DFT results

orthorhombic Lu<sub>2</sub>Pt [Pnma]; r²SCAN+rVV10; width of the hyperbolic range of photon energy: 0.00 eV; chroma C*: 5; lightness L*: 76; redness a*: -3; yellowness b*: 4; least plasma energy over polarisations: 1.77 eV